DFT results

## InZn2Hf2 (P4/mbm)
r2SCAN meta-GGA results
states at Fermi level with spin-orbit coupling: 0.32 per eV per atom

## Cr2InRbO8 (C2/m)
r2SCAN meta-GGA results
energy above hull: 0.0 meV/atom
cohesive energy: 4.68 eV/atom
density: 3.53 g/cm³

## Pt6Rh2Ta (P42/mnm)
r2SCAN meta-GGA results
mean interband ε2 from 800 to 2500 nm: 59

## AuLi4Br5 (R3m)
PET-OMat-S (machine-learned potential) results
remark: without LO-TO splitting
highest zone-center phonon: 347 cm⁻¹

## Zn4MgS3Se2 (Imm2)
PET-OMat-S (machine-learned potential) results
bulk modulus: 60 GPa

## InTe (Fm-3m), -1.2% biaxial strain in the (111) plane
DFT (PBEsol) results
lowest optical phonon at the zone centre (negative if imaginary): 91.60 cm⁻¹

## Cu3YS3 (R-3)
r2SCAN meta-GGA results
elastic constant (C15): -8.3 GPa

## C28H24N2O4S4 (P-1)
r²SCAN+rVV10 results
remark: doubtful
electron effective mass: 2.14 electron masses

## GaAu6Mg (P4/mmm)
r2SCAN meta-GGA results
unscreened plasma energy of free electrons: 7.22 eV
least unscreened plasma energy over polarisations: 7.15 eV
plasmonic quality −ε1/ε2 at 633 nm: 0.88
sunlight absorbed by an opaque piece: 25 %
daylight through a 10 nm film: 36 %
width of hyperbolic range: 0.00 eV

## Fe3Ba2HP6O22 (P-1)
HSE06 hybrid DFT results
computed least direct gap: 4.04 eV

## ScTiNi (Pnma)
r2SCAN meta-GGA results
interband ε2 (3 eV): 17
interband ε2 (5 eV): 6.6

## SnMgLi2Cl6 (R3)
r2SCAN meta-GGA results
mean Bader charge (Li): 0.92 e
mean Bader charge (Mg): 1.75 e
mean Bader charge (Sn): 1.37 e
mean Bader charge (Cl): -0.82 e

## MoK2S4 (Pnma)
r2SCAN meta-GGA results
bulk modulus: 17 GPa

## Y3Sc2 (R-3m)
r2SCAN meta-GGA results
nearest neighbours (Y–Sc): 3.45 Å

## MnLiF4 (P21/c)
r²SCAN+U results
mean on site force constant (Li): 44 N/m
mean on site force constant (Mn): 421 N/m
mean on site force constant (F): 128 N/m

## kappa-AlCo3C
SOGGA results
density of states within about 0.4 eV of the Fermi level: 0.712 states/eV per atom